Computed values

Mn2Ag5Ga in P2/m, #10
functional: PBEsol
total magnetic moment per atom: 0.0 Bohr magnetons per atom

Mg2ZrFeRh4 in P4/mmm, #123
functional: r2SCAN
total magnetic moment per atom: 0.5 Bohr magnetons per atom

KNaCuP in Pmma, #51
functional: r²SCANh
total magnetic moment per atom: 0.0 Bohr magnetons per atom

TlPbPuBr6 in P-31c, #163
functional: r²SCAN+U
total magnetic moment per atom: 0.6 Bohr magnetons per atom

TmVO4 in I41/amd, #141
functional: PBEsol+SOC
total magnetic moment per atom: 0.3 Bohr magnetons per atom

NaNpBr4 in Imma, #74
functional: r²SCAN+rVV10
total magnetic moment per atom: 0.0 Bohr magnetons per atom

MnV2S6 in C2/m
functional: rVV10
total magnetic moment per atom: 0.1 Bohr magnetons per atom

CsPbCrF6 in Imma, #74
functional: r²SCAN+U
total magnetic moment per atom: 0.0 Bohr magnetons per atom

LuSc3C3 in R3c
functional: PBEsol
total magnetic moment per atom: 0.0 Bohr magnetons per atom

Mn2Cr3O12 in P21/c, #14
functional: r²SCAN+U
total magnetic moment per atom: 0.0 Bohr magnetons per atom

BaMoTeO5F2 in P21/c, #14
functional: r2SCAN
total magnetic moment per atom: 0.0 Bohr magnetons per atom

NiRhCu in P3m1
functional: r2SCAN
total magnetic moment per atom: 0.4 Bohr magnetons per atom